Calculated properties

Within r2SCAN+rVV10, KPdPaSe3 (Cmcm) is found to have a ΔE(VB1–VB2) of 0.03 eV.

LaMg2Ag3 (P4/mmm) was studied in r2SCAN, where its interband ε_2 at 3 eV equals 6.5 and its interband ε_2 at 5 eV equals 3.7.

Gd3Mn2C6 (P63/m) was studied in r2SCAN, where its heat of formation equals -0.32 eV atom⁻¹.

CuPtSbSe3 (P2_12_12_1) was studied in r2SCAN, where its effective mass of electrons along the crystallographic b axis equals 0.32 mₑ, its electron effective mass along c equals 0.47 mₑ and its electron effective mass along a equals 0.48 mₑ.